intermetallic Ta3Al2 (P4132); r2SCAN; field gradient Vzz (Ta) 12.0 ×10²¹ V/m²; field gradient's asymmetry (Ta) 0.68; quadrupole coupling size (Ta) 923 MHz; highest NQR line (Ta) 188 MHz; field gradient Vzz (Al) -1.01 ×10²¹ V/m²; field gradient's asymmetry (Al) 0.00
VSnSb (Fddd); r2SCAN; field gradient Vzz (Sb) -15.2 ×10²¹ V/m²; field gradient's asymmetry (Sb) 0.63; quadrupole coupling size (Sb) 199 MHz; highest NQR line (Sb) 56.0 MHz